Simulation summary

tetragonal Au$_{2}$NiSn [P4/nmm]
functional: vdW-DF-C09
cell volume: 134.1 Å³
number of formula units Z: 2

monoclinic Fe$_{3}$IrP$_{8}$ [P2/m]
functional: DFT (r2SCAN)
cell volume: 159.1 Å³
number of formula units Z: 1
volume per atom: 13.26 Å³

trigonal B$_{3}$N$_{2}$As [P3m1]
functional: PET-OMAD-S (machine-learned potential)
cell volume (6 atoms): 49.27 Å³

rhombohedral thallium bismuth sulfide [R$\bar{3}$m]
functional: DFT (PBE)
cell volume (hexagonal axes): 332.7 Å³
number of formula units Z: 3
volume per atom: 27.73 Å³

monoclinic In$_{3}$B$_{2}$Sb$_{5}$ [C2/m]
functional: DFT (r2SCAN)
cell volume (Z = 2): 498.3 Å³
volume per atom: 24.91 Å³

tetragonal Ti$_{5}$Pd$_{3}$ [P4/mmm]
functional: PET-OMat-S (machine-learned potential)
cell volume (8 atoms): 128.7 Å³
volume per atom: 16.09 Å³

orthorhombic cobalt antimony sulfide [Pca2$_{1}$]
functional: DFT (r2SCAN)
cell volume: 199.2 Å³
number of formula units Z: 4

SmZnSn2 [P4/nmm]
functional: DFT (r2SCAN)
cell volume (Z = 2): 192.2 Å³

monoclinic Ca$_{2}$Ir$_{2}$AsP [P2$_{1}$]
functional: DFT (r2SCAN)
cell volume: 248.0 Å³
number of atoms in the cell: 12
volume per atom: 20.67 Å³

tetragonal LiSrPdAs$_{2}$ [I$\bar{4}$m2]
functional: DFT (r2SCAN)
cell volume (10 atoms): 196.7 Å³
volume per atom: 19.67 Å³

tetragonal W$_{2}$Cu$_{5}$Pt$_{7}$Pd$_{2}$ [I$\bar{4}$2m]
functional: DFT (PBEsol)
cell volume (32 atoms): 446.0 Å³
volume per atom: 13.94 Å³

cubic LiBC$_{4}$P$_{4}$ [P$\bar{4}$3m]
functional: hybrid DFT (HSE06)
cell volume: 284.2 Å³
number of atoms in the cell: 10

defect chalcopyrite mercury gallium selenide
functional: vdW-DF3-opt2
cell volume: 361.6 Å³
number of atoms in the cell: 14
volume per atom: 25.83 Å³

rhombohedral IrCo$_{3}$Si$_{4}$ [R3]
functional: MACE-MPA-0 (machine-learned potential)
cell volume (hexagonal axes, Z = 3): 275.2 Å³

monoclinic Rh$_{2}$BeAl [P2$_{1}$]
functional: DFT (r2SCAN)
cell volume (8 atoms): 99.76 Å³

holmium orthoferrite perovskite
functional: r²SCAN+U
cell volume: 222.8 Å³
number of atoms in the cell: 20

cubic MoCl$_{6}$ [Im$\bar{3}$m]
functional: r²SCAN+rVV10
cell volume: 474.3 Å³
number of formula units Z: 2
volume per atom: 33.88 Å³

cubic TiNiSb [F$\bar{4}$3m]
functional: rVV10
cell volume: 215.2 Å³
number of formula units Z: 4

orthorhombic potassium tetrafluoroferrate(III) [Cmcm]
functional: DFT (r2SCAN)
cell volume (24 atoms): 364.6 Å³

orthorhombic Lu$_{3}$Cu$_{4}$Si$_{4}$ [Immm]
functional: DFT (r2SCAN)
cell volume: 348.0 Å³
number of formula units Z: 2

rhombohedral Al$_{4}$Te$_{2}$SeS [R3m]
functional: r²SCAN+rVV10
cell volume (hexagonal axes): 650.9 Å³
number of atoms in the cell: 24
volume per atom: 27.12 Å³

TiCoCuAl [Pmm2]
functional: DFT (r2SCAN)
cell volume (4 atoms): 51.78 Å³
volume per atom: 12.94 Å³

tetragonal Mn$_{2}$C [I4/mcm]
functional: hybrid DFT (HSE06)
remark: doubtful: it relaxed to a cell whose proportions differ from the given one's by over 8%
cell volume: 132.9 Å³
number of formula units Z: 4
volume per atom: 11.07 Å³

PbZnSeTe [P3m1]
functional: DFT (PBE)
cell volume (4 atoms): 136.7 Å³
volume per atom: 34.18 Å³

tetragonal TiMoCu [P4/nmm]
functional: optPBE-vdW
cell volume (6 atoms): 89.13 Å³

orthorhombic Cd$_{3}$Zn$_{2}$S$_{2}$Te$_{3}$ [Imm2]
functional: PET-OMAD-S (machine-learned potential)
cell volume: 552.1 Å³
number of formula units Z: 2

SrPd3Ge2 [Imma]
functional: DFT (r2SCAN)
cell volume: 448.1 Å³
number of atoms in the cell: 24

fluorite-type lanthanum dihydride
functional: MS2
cell volume: 178.6 Å³
number of formula units Z: 4
volume per atom: 14.88 Å³

HgZnSb [P4/nmm]
functional: PET-OMAD-S (machine-learned potential)
remark: doubtful: it relaxed to a cell whose proportions differ from the given one's by over 8%
cell volume: 141.3 Å³
number of formula units Z: 2
volume per atom: 23.54 Å³

rhombohedral Hf$_{2}$C [R$\bar{3}$m]
functional: DFT (r2SCAN)
cell volume (hexagonal axes): 147.1 Å³
number of formula units Z: 3

tetragonal BiAlTeCl$_{4}$ [I$\bar{4}$]
functional: DFT (r2SCAN)
cell volume: 1789 Å³
number of atoms in the cell: 56
volume per atom: 31.94 Å³

monoclinic Li$_{2}$WO$_{3}$(TeO$_{3}$) [P2$_{1}$/c]
functional: optB88-vdW
cell volume (40 atoms): 490.4 Å³